[BLYP] Ti3W [Pm-3n, No. 223]: conventional cell volume = 137.5 Å³, number of atoms in the cell = 8
[r2SCAN meta-GGA] Ti8CN7 [Fm-3m, No. 225]: conventional cell volume = 611.2 Å³, number of formula units Z = 4
[HISS] FePd2PtNi4 [Pmmm, No. 47]: conventional cell volume = 108.3 Å³, number of atoms in the cell = 8
[r2SCAN meta-GGA] Ga3B2SbN3As3 [P31m, No. 157]: conventional cell volume (Z = 1) = 179.0 Å³
[r2SCAN meta-GGA] Sc4BSe3 [Cmmm]: conventional cell volume (16 atoms) = 306.4 Å³
[r2SCAN meta-GGA] Na2MnN [P4/nmm, No. 129]: conventional cell volume (Z = 2) = 200.7 Å³, volume per atom = 25.09 Å³
[r2SCAN+rVV10] VMoSe3Te [P3m1, No. 156]: conventional cell volume = 130.7 Å³, number of formula units Z = 1
[r2SCAN meta-GGA] VCrPt2 [P4/mmm, No. 123] (remark: doubtful: the run may have ended in a false, metastable or unconverged electronic or spin state): conventional cell volume (12 atoms) = 173.4 Å³, volume per atom = 14.45 Å³
[HSE06 hybrid DFT] LiCu2VSe3S [Cm, No. 8]: conventional cell volume (Z = 2) = 383.9 Å³, volume per atom = 23.99 Å³
[r2SCAN meta-GGA] Ba2PuNbO6 [C2/m, No. 12]: conventional cell volume (Z = 4) = 627.2 Å³, volume per atom = 15.68 Å³
[DFT (PBEsol)] HfW2TiO8 [Immm, No. 71]: conventional cell volume (24 atoms) = 269.0 Å³
[PET-OMAD-S (machine-learned potential)] RbAuS2 [Cmcm, No. 63]: conventional cell volume (16 atoms) = 529.9 Å³
[r2SCAN meta-GGA] Sc2AlGaO6 [Cm]: conventional cell volume = 220.5 Å³, number of formula units Z = 2
[PET-MAD-S 1.6 (machine-learned potential)] BaSrAl2F10 [C2, No. 5]: conventional cell volume = 412.1 Å³, number of atoms in the cell = 28, volume per atom = 14.72 Å³
[r2SCAN meta-GGA] Mg3Au2 [I4/mmm, No. 139]: conventional cell volume (10 atoms) = 182.1 Å³
[MACE-MPA-0 (machine-learned potential)] YAg5As [P4/mmm, No. 123]: conventional cell volume (7 atoms) = 146.4 Å³, volume per atom = 20.92 Å³
[PET-OMAD-S (machine-learned potential)] Ru2P2SeS [P21, No. 4]: conventional cell volume = 184.4 Å³, number of formula units Z = 2
[r2SCAN meta-GGA] RbNaMg2F6 [R3, No. 146]: conventional cell volume (hexagonal axes) = 378.6 Å³, number of formula units Z = 3, volume per atom = 12.62 Å³
[HSE06 hybrid DFT] Tl2ZrBr6 [C2/m, No. 12]: conventional cell volume = 638.9 Å³, number of formula units Z = 2
[HSE06 hybrid DFT] CsHgBrI2 [P21/m, No. 11]: conventional cell volume (10 atoms) = 511.6 Å³
[DFT (PBE)] Sc2GaAl3N6 [C2/m]: conventional cell volume (Z = 2) = 232.8 Å³, volume per atom = 9.701 Å³
[AM05] rhombohedral LaCuO3: conventional cell volume (hexagonal axes) = 339.9 Å³, number of atoms in the cell = 30
[r2SCAN meta-GGA] parakeldyshite (Na2ZrSi2O7): conventional cell volume = 298.1 Å³, number of atoms in the cell = 24
[PBEsol+D3] LiF2 [P-1, No. 2]: conventional cell volume = 65.68 Å³, number of atoms in the cell = 6
[DFT-LDA] MgSb [Pbca, No. 61]: conventional cell volume = 437.0 Å³, number of atoms in the cell = 16
[HSE06 hybrid DFT] WCdInF6 [P312, No. 149] (remark: doubtful: the cells may be in different spin or electronic states, so their differences needn't come from the stated change): conventional cell volume (Z = 1) = 209.0 Å³
[DFT-LDA] HfSi2O6 [C2, No. 5]: conventional cell volume = 239.7 Å³, number of formula units Z = 2
[HSE06 hybrid DFT] LaRuSiO5 [C2/c, No. 15]: conventional cell volume (32 atoms) = 392.6 Å³, volume per atom = 12.27 Å³
[MACE-MPA-0 (machine-learned potential)] NaGaPbO4 [I-4, No. 82]: conventional cell volume = 246.7 Å³, number of formula units Z = 2
[mBEEF] AgAcPH [P4/nmm]: conventional cell volume = 151.4 Å³, number of formula units Z = 2, volume per atom = 18.92 Å³
[r2SCAN+rVV10] Ce2O2S [P-3m1, No. 164]: conventional cell volume = 94.00 Å³, number of formula units Z = 1
[r2SCAN+rVV10] NaScSnCl6 [P-31c, No. 163]: conventional cell volume (18 atoms) = 466.7 Å³